Simulation summary

formula; space group; case; theory; remark; result
Sr2Bi2O2Se3; C2/m; La on Sr's site, in the growth that favours it most; r²SCAN with HSE06 band edges; -; "formation energy in the +1 charge state with the Fermi level at the valence band maximum -0.61 eV; formation energy in the 0 charge state with the Fermi level at the valence band maximum 1.06 eV; formation energy in the -1 charge state with the Fermi level at the valence band maximum 2.44 eV"
CsBeF3 (cesium beryllium fluoride); Pnma; -; r²SCAN; -; "NN Be–F separation 1.51 Å; NN Cs–F separation 2.97 Å"
intermetallic UPtIn; P-62m; -; r²SCAN; -; max. atomic-sphere spin moment m_s 2.41 Bohr magnetons
Ca2Pt3AgGe4 (calcium platinum silver germanide); P-4m2; -; r²SCAN; -; "CIELAB lightness L* 82; a* (CIELAB colour) 0.00; b* (CIELAB color) 14; C* 14"
Eu2PdCuP2 (europium palladium copper phosphide); P-6m2; -; GGA-PBEsol; -; lowest optical phonon frequency at Γ (imaginary shown as negative) 78.15 1/cm
La2O (lanthanum oxide); P4/mmm; (110) surface, 7.7 Å film; HSE; doubtful; DOS near E_F (about ±0.2 eV) 0.690 states/eV per atom
InAl4AsSb2P2; Imm2; -; HSE; -; computed band gap E_g 1.45 eV
BaIrSnGe; P4/nmm; -; r²SCAN; -; incompressibility 60 GPa
WVSiN; Pmm2; -; GGA-PBEsol; -; E_f -0.41 eV per atom
ScMgCrH6; F-43m; double counting: fixed, bands: r2scan, kelvin: 600; r²SCAN+DMFT at 600 K with a fixed double counting; -; share of the density of states projected onto magnetic ions at the poorer gap edge in dynamical mean-field theory (0 if there is no gap or a wide band sets it) 0.00 %
Cd6RhO8 (cadmium rhodium oxide); Fm-3m; -; r²SCAN; -; "Drude plasma frequency 1.00 eV; square root of the mean-square Fermi velocity 1.60 ×10⁵ m/s; λ × ρ_0 81.3 ×10⁻¹⁶ Ω m²; degree of transport spin polarisation -99 %"
alpha-KHF2; I4/mcm; p-type carriers; r²SCAN+SOC; The holes are so heavy that they may hop rather than move in bands, which the calculation assumes; "peak τ-scaled power factor σS²/τ at 300 K 25 ×10¹⁰ W/(m K² s); peak τ-scaled power factor σS²/τ at 600 K 30 ×10¹⁰ W/(m K² s); peak τ-scaled power factor σS²/τ at 900 K 26 ×10¹⁰ W/(m K² s)"
intermetallic PtCuZn2; P4/mmm; -; r²SCAN; -; "imaginary part of the dielectric constant due to interband transitions at 0.5 eV 54; imaginary part of the dielectric constant due to interband transitions at 0.75 eV 39; imaginary part of the dielectric constant due to interband transitions at 1 eV 19; imaginary part of the dielectric constant due to interband transitions at 1.25 eV 11; imaginary part of the dielectric constant due to interband transitions at 1.5 eV 7.3; imaginary part of the dielectric constant due to interband transitions at 2 eV 5.4"
NbWSi2C4; P3m1; -; WC; -; DOS near E_F (about ±0.2 eV) 0.361 states/eV per atom
BaSrReN3; P63/mmc; -; r²SCAN; -; "effective mass of conduction electrons within the a–b plane 1.3 m_e; m_e* along c 2.8 m_e"
C2H4S2; Pna21; +2.25% shear strain between [010] and [100]; PET-OMAD-S+D3(BJ) (machine-learned potential); doubtful: it relaxed to a cell whose proportions differ from the given one's by over 8%; "strain-induced change in total energy 0.222 meV/atom; τ 0.032 GPa"